crystal, space group, case, method, result
La2Cu2I, P-6m2, -, isotropic Eliashberg theory in PBEsol, superconducting transition temperature from isotropic Eliashberg theory 0.8 K
Ga2AlInP4, P-42m, "SL with (m, n) = (1, 1)", PBE, density ρ 3.797 g/cm^3; avg. NN distance rNN 2.414 Å; lattice constant a 5.611 Å; c-axis lattice parameter 5.627 Å; Al–neighbour distance averaged over the 4 closest atoms 2.394 Å; In–neighbour distance averaged over the 4 closest atoms 2.533 Å